DFT results

Task: estimate the MACE-MPA-0 (machine-learned potential) result for MgLaZn2In (F222).
Answer: cell volume 1376 Å³ and number of atoms in the cell 60